Calculated properties

[r²SCAN] Cu2ZrTe2S (C2/m): B_0 = 48 GPa
[r2SCAN+rVV10] CdBr₂ (R3̄m, rhombohedral), calculated at 300 K: median group velocity v_g of the heat carriers in the most thermally resistive direction = 1.0 km s⁻¹, median lifetime of the phonons responsible for heat conduction along the hardest heat-flow direction = 31 ps